First-principles data

Ta2Te in P4/nmm was studied in r²SCAN+rVV10, where its bulk elastic modulus equals 73 GPa.